Calculated properties

- ReTeMoO9 (Amm2): SevenNet-l3i5 (machine-learned potential) volume of the conventional unit cell (Z = 2) 378.5 Å³
- monoclinic Sc₂PSe (C2/m): DFT-PBEsol unit-cell volume 150.2 Å³, number of atoms in the cell 8
- cubic BaCa₂ (Fd3̄m): DFT-r2SCAN cell volume (24 atoms) 1280 Å³, volume per atom 53.34 Å³
- tetragonal MnNi₂In₃ (P4/mmm): DFT-HSE06 unit cell volume (6 atoms) 99.94 Å³
- orthorhombic VCu₂ (Immm): BEEF-vdW unit cell volume (6 atoms) 75.37 Å³, volume per atom 12.56 Å³
- rhombohedral K₂B₂ZrO₆ (R3̄m): DFT-PBEsol unit cell volume (hexagonal axes) 422.2 Å³, number of formula units Z 3
- orthorhombic PdAu₄ (Immm): EAM (force field) unit cell volume 165.2 Å³, number of atoms in the cell 10
- triclinic SrAg₂SiS₃Se (P1): DFT-r2SCAN volume of the unit cell (8 atoms) 182.3 Å³
- tetragonal In₂GaAsBi₂ (I4̄m2): DFT-HSE06 cell volume V (Z = 2) 393.6 Å³, volume per atom 32.80 Å³
- orthorhombic Mn₃Os (Cmcm): DFT-r2SCAN cell volume V (Z = 4) 220.0 Å³
- Ba2GeO4 (Fddd): DFT-r2SCAN volume of the unit cell (Z = 8) 1036 Å³
- tetragonal CaTbPt₆ (P4/mmm): DFT-r2SCAN unit cell volume 136.2 Å³, number of formula units Z 1
- trigonal Ti₂V₃MoN₆ (P3m1): DFT-PBE cell volume V (Z = 1) 110.8 Å³
- trigonal LiSrCrF₆ (P3̄1c): r²SCAN+U unit cell volume (18 atoms) 240.3 Å³, volume per atom 13.35 Å³
- cubic ZnAg (Fd3̄m): DFT-r2SCAN volume of the conventional unit cell (32 atoms) 504.4 Å³
- trigonal Ru₂AgCu₅ (P3m1): DFT-PBEsol cell volume V (Z = 1) 101.8 Å³, volume per atom 12.73 Å³